Calculated properties

Q: What does r2SCAN+rVV10 give for C₁₃H₁₄Cl₂CoN₂ in Imm2?
A: The distance to the next valence band of its spin is 0.09 eV.

Q: What does r2SCAN+U give for LiCrSi₂O₆ pyroxene in C2/c?
A: The distance to the next valence band of its spin is 0.04 eV.

Task: estimate the r2SCAN+rVV10 result for Cs₂VPoSe₂ in C2/m.
Answer: distance to the next valence band of its spin 0.01 eV

Task: estimate the r2SCAN+rVV10 result for Cs₃FeSe₃ in Cmce.
Answer: distance to the next valence band of its spin 0.00 eV

Task: estimate the r²SCAN result for Gd(TeO₃)Br in Pnma.
Answer: distance to the next valence band of its spin 0.00 eV

Task: estimate the r²SCAN result for Ca₅MnP₄ in Cm.
Answer: distance to the next valence band of its spin 0.04 eV

Q: What does r2SCAN+U give for Na₅FeO₄ in Pbca?
A: The distance to the next valence band of its spin is 0.00 eV.

Q: What does r²SCAN give for Pb2Cu3B4O11 in P2/c?
A: The distance to the next valence band of its spin is 0.00 eV.

Q: What does r2SCAN+rVV10 give for Rb₂Cr₂GeSe₆ in C2/m?
A: The distance to the next valence band of its spin is 0.00 eV.

Task: estimate the r2SCAN+U result for trirutile iron(III) tellurate.
Answer: distance to the next valence band of its spin 0.26 eV

Task: estimate the r²SCAN result for Sr₂ZnRhO₆ in I4/m.
Answer: distance to the next valence band of its spin 0.15 eV

Task: estimate the r2SCAN+U+rVV10 result for Al2VBr8 in C2/c.
Answer: distance to the next valence band of its spin 0.02 eV

Q: What does r2SCAN+rVV10 give for K₂Bi₂PaS₆ in C2/m?
A: The distance to the next valence band of its spin is 1.77 eV and the distance to the valence top of the other spin is 1.83 eV.

Q: What does r2SCAN+U give for NiGeSbO6 in P-31c?
A: The distance to the next valence band of its spin is 0.00 eV.

Q: What does r2SCAN+U give for CoSb(PO4)2 in P-1?
A: The distance to the next valence band of its spin is 0.13 eV.

Task: estimate the r²SCAN result for Ag₂CuPt₂O₆ in C2/m.
Answer: distance to the next valence band of its spin 0.39 eV

Q: What does r²SCAN give for PuPoO4 in I41/amd?
A: The distance to the next valence band of its spin is 0.14 eV.

Task: estimate the r2SCAN+rVV10 result for C5H8BrCuF2NO2 in P21/m.
Answer: distance to the next valence band of its spin 0.00 eV

Q: What does r2SCAN+U give for NaMn3(HPO4)2(PO4) in C2/c?
A: The distance to the next valence band of its spin is 0.09 eV.

Task: estimate the r²SCAN result for BaLaZnRuO₆ in P1.
Answer: distance to the next valence band of its spin 0.01 eV

Task: estimate the r2SCAN+rVV10 result for Cs₄La₃CeS₈ in R-3m.
Answer: distance to the next valence band of its spin 1.99 eV and distance to the valence top of the other spin 2.00 eV

Task: estimate the r2SCAN+U result for SrCuNi₂F₈ in Cmmm.
Answer: distance to the next valence band of its spin 0.57 eV

Task: estimate the r2SCAN+rVV10 result for K₂Rh₂NpSe₆ in C2/m.
Answer: distance to the next valence band of its spin 0.06 eV

Task: estimate the r2SCAN+U result for Mn₂(SO₄)(OH)₂ in C2/c.
Answer: distance to the next valence band of its spin 0.00 eV

Task: estimate the r2SCAN+rVV10 result for Rb3Ac3PaSe8 in R-3m.
Answer: distance to the next valence band of its spin 1.83 eV and distance to the valence top of the other spin 1.87 eV

Q: What does r2SCAN+U give for LiSr₃FeO₆ in R-3c?
A: The distance to the next valence band of its spin is 0.00 eV.

Q: What does r²SCAN give for NdMnSbO in P4/nmm?
A: The distance to the next valence band of its spin is 0.00 eV.

Q: What does r2SCAN+U give for LiFe3O4 in P-1?
A: The distance to the next valence band of its spin is 0.45 eV.

Task: estimate the r2SCAN+U+rVV10 result for CsRb₂MnBr₅ in I4/mcm.
Answer: distance to the next valence band of its spin 0.00 eV